Calculated properties

Formula & Symmetry & Case & Functional & Mean electron mass by G0W0 [mₑ] \\
\hline
InSiTe3 & P-31m & start: r²SCAN, carriers: electrons & G₀W₀@r2SCAN, with spin-orbit coupling where it matters, averaged at 300 K, over all directions & 0.34 \\